LaPdCuLi [R3m] by r²SCAN+SOC -> cell volume V (hexagonal axes, 12 atoms) 241.3 Å³, volume per atom 20.11 Å³
KSe3Cl [R3m, No. 160] by DFT (LDA) -> unit cell volume (hexagonal axes, Z = 3) 432.5 Å³
V2CaO6 [C2/m, No. 12] by revPBE+D3 (remark: it relaxed far from the starting structure) -> volume of the conventional unit cell (18 atoms) 223.9 Å³, volume per atom 12.44 Å³
SrIrO3 [Cmcm] by DFT (r2SCAN) -> unit cell volume (Z = 4) 245.8 Å³